1. RuAs4 (C2221): r2SCAN mean electron mass 0.41 m_e
2. Y2TmNa3S6 (C2/m): r2SCAN energy of formation -2.15 eV/atom
3. rhombohedral thorium(IV) nitride (0001)/CaFe2O4-type strontium indate (001) heterostructure: r2SCAN+rVV10 with HSE06 band edges valence offset (film less substrate) 2.96 eV, conduction offset (film less substrate) 1.71 eV
4. Ti4Y3CaO12 (P1): r2SCAN+U and HSE06 highest polar longitudinal frequency 722 cm-1
5. HfP2O6F2 (P-3m1), holes: r2SCAN+SOC Seebeck coefficient at 900 K (doping 1e+18 per cm³) 754 μV/K, Seebeck coefficient at 900 K (doping 1e+19 per cm³) 555 μV/K, Seebeck coefficient at 900 K (doping 1e+20 per cm³) 357 μV/K, Seebeck coefficient at 900 K (doping 1e+21 per cm³) 162 μV/K
6. MoTe2 (P-6m2), Mo on Te's site, site 2g at 0 0 0.24, in the growth that favours it most: r2SCAN+rVV10 with HSE06 band edges (remark: further charges may be stable) formation energy with Fermi level in mid gap 4.19 eV
7. V2NaK3O7 (C2/m): r2SCAN mean Bader basin volume (K) 19.1 Å³, mean Bader basin volume (Na) 9.0 Å³, mean Bader basin volume (V) 7.6 Å³, mean Bader basin volume (O) 18.2 Å³
8. La6BO6N3 (Cmcm), holes: r2SCAN+SOC (remark: The undoped crystal's own electrons and holes change the coefficient by 10 μV/K or more up to 10¹⁸ per cm³ at 900 K, and the second set's often at heavier doping and lower temperature too. Those values hang on the gap, and on giving electrons and holes the same relaxation time. r2SCAN usually makes a gap too narrow. HSE06 gives these bands a gap of 2.02 eV) Seebeck coefficient at 300 K (doping 1e+18 per cm³) 676 μV/K, Seebeck coefficient at 300 K (doping 1e+19 per cm³) 478 μV/K, Seebeck coefficient at 300 K (doping 1e+20 per cm³) 280 μV/K, Seebeck coefficient at 300 K (doping 1e+21 per cm³) 74 μV/K
9. SnBe2GeP4 (I-4): HSE06 calculated band gap 1.63 eV
10. ZnHg2Cd2S5 (R3m), +0.75% biaxial strain parallel to (0001): Stillinger-Weber (force field) lowest optical phonon at the zone centre (negative if imaginary) 39.60 cm⁻¹
11. CsZr2As3O12 (R-3c), 300 K: r2SCAN frequency below which heat is carried (50%) 65 cm-1, frequency below which heat is carried (90%) 266 cm-1
12. Al2CuAgS4 (I-42m), temperature: 300, mass of: Al, mass: 86.0: Boltzmann equation in r2SCAN, with Al's mass set to 86 share of the lattice thermal conductivity that is tunnelling between modes at 300 K by the Boltzmann equation in r2SCAN, with one element's mass changed 4.44 %, share of the heat-carrying phonons' scattering that is by four-phonon collisions at 300 K by the Boltzmann equation in r2SCAN, with one element's mass changed 21.3 %, free path beyond which half of the heat is carried at 300 K by the Boltzmann equation in r2SCAN, with one element's mass changed 43.5 nm, lattice thermal conductivity along a at 300 K by the Boltzmann equation in r2SCAN, with one element's mass changed 3.57 W/(m K), lattice thermal conductivity along b at 300 K by the Boltzmann equation in r2SCAN, with one element's mass changed 3.57 W/(m K), lattice thermal conductivity along c at 300 K by the Boltzmann equation in r2SCAN, with one element's mass changed 2.24 W/(m K)
13. Pt10CaSr (Pmmm): r2SCAN unscreened plasma energy of free electrons 4.87 eV, least unscreened plasma energy over polarisations 4.49 eV, lowest plasmon 12.50 eV, plasmonic quality −ε1/ε2 at 633 nm 0.46, sunlight absorbed by an opaque piece 31 %, daylight through a 10 nm film 22 %
14. Sr3Co2NbO9 (C2): r2SCAN+U and HSE06 elastic constant (C46) -19.7 GPa
15. ScZrAs (P4/nmm): r2SCAN colour CIELAB (L*) 69, colour CIELAB (a*) 3, colour CIELAB (b*) -4, colour CIELAB (C*) 5
16. NbPSe (Immm): r2SCAN resistivity at 300 K (a) 50 μΩ cm, resistivity at 300 K (b) 44 μΩ cm, resistivity at 300 K (c) 89 μΩ cm
17. antifluorite diiridium phosphide (100) contact on rock-salt magnesium oxide (100): r2SCAN+rVV10 with HSE06 band edges (remark: this method failed a lab check: a barrier's change between two metals on one substrate) electron barrier 3.15 eV, hole barrier 3.54 eV
18. Cr5B2 (I4/mcm): r2SCAN density 6.62 g/cm³, energy above competing phases 183 meV/atom, cohesive energy 4.32 eV/atom, states at Fermi level 0.67 per eV per atom
19. ZrCaTeO6 (P-31c): HSE06 calculated band gap 4.97 eV
20. GaNi2LaAs (P4/nmm): r2SCAN states at the Fermi level per eV per atom of its element (As 4p) 0.32
21. Mn4O7 (R-3): r2SCAN+U largest atomic moment 4.01 μB, magnetisation 0.00 T, lead of parallel spins over the best other order -10.5 meV per magnetic atom
22. BiAlMg6 (Amm2): r2SCAN width of hyperbolic range 0.00 eV, mean interband ε2 from 800 to 2500 nm 77
23. MnSrAsF (P4/nmm), 600 K: r2SCAN lattice thermal conductivity 3.2 W/(m K), isotopically pure lattice thermal conductivity 3.2 W/(m K), lattice thermal conductivity in 100 nm grains 2.4 W/(m K), lattice thermal diffusivity 1.5 mm²/s, isochoric heat capacity 2.10 MJ/(m³ K), heat capacity weighted anharmonic linewidth percent of frequency 2.9
24. PbRb4P2 (R-3m): r2SCAN density 3.332 g/cm³, mean distance to the nearest neighbour 3.170 Å, lattice constant a 5.957 Å, lattice constant c 29.72 Å, mean distance from the Pb site to its 2 nearest neighbours 2.680 Å